Calculated properties

We ran r2SCAN+rVV10 on amorphous In2O3–Ga2O3–ZnO–SnO2 (41.1 mol% In2O3, 14 mol% Ga2O3, 23.3 mol% ZnO, 21.7 mol% SnO2) (remark: a learned potential made the glass) and found that its Cahill-Pohl minimum thermal conductivity at 300 K is 0.95 W/(m K), its Cahill-Pohl minimum thermal conductivity at high temperature is 1.1 W/(m K), its longitudinal speed of sound is 5.22 km/s and its transverse speed of sound is 2.63 km/s.
When amorphous SiO0.36N1.09 is calculated with r2SCAN+rVV10 (remark: a learned potential made the glass), the Cahill-Pohl minimum thermal conductivity at 300 K is 1.5 W/(m K), the Cahill-Pohl minimum thermal conductivity at high temperature is 2.2 W/(m K), the longitudinal speed of sound is 9.27 km/s and the transverse speed of sound is 5.42 km/s.
When amorphous Ge50S27Te23 is calculated with r2SCAN+rVV10 (remark: a learned potential made the glass; its conductivities tend to be high), the Cahill-Pohl minimum thermal conductivity at 300 K is 0.38 W/(m K), the Cahill-Pohl minimum thermal conductivity at high temperature is 0.39 W/(m K), the longitudinal speed of sound is 2.95 km/s and the transverse speed of sound is 1.65 km/s.
We ran r2SCAN+rVV10 on amorphous HfO2–La2O3–Ta2O5–SrO (52.6 mol% HfO2, 16.4 mol% La2O3, 15.1 mol% Ta2O5, 15.8 mol% SrO) (remark: a learned potential made the glass) and found that its Cahill-Pohl minimum thermal conductivity at 300 K is 0.78 W/(m K), its Cahill-Pohl minimum thermal conductivity at high temperature is 0.84 W/(m K), its longitudinal speed of sound is 4.40 km/s and its transverse speed of sound is 2.24 km/s.
When amorphous Si0.65Al0.35O1.28N0.36 is calculated with r2SCAN+rVV10 (remark: a learned potential made the glass), the Cahill-Pohl minimum thermal conductivity at 300 K is 1.3 W/(m K), the Cahill-Pohl minimum thermal conductivity at high temperature is 1.7 W/(m K), the longitudinal speed of sound is 7.53 km/s and the transverse speed of sound is 4.40 km/s.
We ran r2SCAN+rVV10 on amorphous Al61Mg17B14Ti8 oxide (remark: a learned potential made the glass) and found that its Cahill-Pohl minimum thermal conductivity at 300 K is 1.4 W/(m K), its Cahill-Pohl minimum thermal conductivity at high temperature is 1.8 W/(m K), its longitudinal speed of sound is 7.41 km/s and its transverse speed of sound is 4.03 km/s.
We ran r2SCAN+rVV10 on amorphous HfO2–Nb2O5 (95.8 mol% HfO2, 4.2 mol% Nb2O5) (remark: a learned potential made the glass) and found that its Cahill-Pohl minimum thermal conductivity at 300 K is 0.92 W/(m K), its Cahill-Pohl minimum thermal conductivity at high temperature is 1.0 W/(m K), its longitudinal speed of sound is 4.85 km/s and its transverse speed of sound is 2.49 km/s.
We ran r2SCAN+rVV10 on amorphous Ge18Sb45Se6S31 (at.%) (remark: a learned potential made the glass; its conductivities tend to be high) and found that its Cahill-Pohl minimum thermal conductivity at 300 K is 0.33 W/(m K), its Cahill-Pohl minimum thermal conductivity at high temperature is 0.33 W/(m K), its longitudinal speed of sound is 2.69 km/s and its transverse speed of sound is 1.47 km/s.
We ran r2SCAN+rVV10 on amorphous Ge12As30Te26S32 (at.%) (remark: a learned potential made the glass; its conductivities tend to be high) and found that its Cahill-Pohl minimum thermal conductivity at 300 K is 0.30 W/(m K), its Cahill-Pohl minimum thermal conductivity at high temperature is 0.31 W/(m K), its longitudinal speed of sound is 2.50 km/s and its transverse speed of sound is 1.37 km/s.
When amorphous Sb9Se91 (at.%) is calculated with r2SCAN+rVV10 (remark: a learned potential made the glass; its conductivities tend to be high), the Cahill-Pohl minimum thermal conductivity at 300 K is 0.23 W/(m K), the Cahill-Pohl minimum thermal conductivity at high temperature is 0.23 W/(m K), the longitudinal speed of sound is 2.01 km/s and the transverse speed of sound is 1.07 km/s.
We ran r2SCAN+rVV10 on amorphous TiO2–ZrO2 (62 mol% TiO2, 38 mol% ZrO2) (remark: a learned potential made the glass) and found that its Cahill-Pohl minimum thermal conductivity at 300 K is 1.2 W/(m K), its Cahill-Pohl minimum thermal conductivity at high temperature is 1.4 W/(m K), its longitudinal speed of sound is 6.46 km/s and its transverse speed of sound is 3.32 km/s.
When amorphous In2O3–HfO2–SnO2–WO3 (30.7 mol% In2O3, 35.3 mol% HfO2, 24.8 mol% SnO2, 9.2 mol% WO3) is calculated with r2SCAN+rVV10 (remark: a learned potential made the glass), the Cahill-Pohl minimum thermal conductivity at 300 K is 0.86 W/(m K), the Cahill-Pohl minimum thermal conductivity at high temperature is 0.95 W/(m K), the longitudinal speed of sound is 4.70 km/s and the transverse speed of sound is 2.40 km/s.
We ran r2SCAN+rVV10 on amorphous La0.62Hf0.38O0.93N0.5 (remark: a learned potential made the glass) and found that its Cahill-Pohl minimum thermal conductivity at 300 K is 0.69 W/(m K), its Cahill-Pohl minimum thermal conductivity at high temperature is 0.74 W/(m K), its longitudinal speed of sound is 4.24 km/s and its transverse speed of sound is 2.20 km/s.
We ran r2SCAN+rVV10 on amorphous C95H5 (ρ = 3.254 g/cm³) (remark: a learned potential made the glass; the glass is under strong stress) and found that its Cahill-Pohl minimum thermal conductivity at 300 K is 1.8 W/(m K), its Cahill-Pohl minimum thermal conductivity at high temperature is 6.4 W/(m K), its longitudinal speed of sound is 16.3 km/s and its transverse speed of sound is 10.4 km/s.
When amorphous Ge47Sb9Te15Se29 (at.%) is calculated with r2SCAN+rVV10 (remark: a learned potential made the glass; its conductivities tend to be high), the Cahill-Pohl minimum thermal conductivity at 300 K is 0.35 W/(m K), the Cahill-Pohl minimum thermal conductivity at high temperature is 0.36 W/(m K), the longitudinal speed of sound is 2.83 km/s and the transverse speed of sound is 1.56 km/s.
When amorphous Hf0.51Al0.49O1.41N0.23 is calculated with r2SCAN+rVV10 (remark: a learned potential made the glass), the Cahill-Pohl minimum thermal conductivity at 300 K is 1.1 W/(m K), the Cahill-Pohl minimum thermal conductivity at high temperature is 1.3 W/(m K), the longitudinal speed of sound is 5.72 km/s and the transverse speed of sound is 3.04 km/s.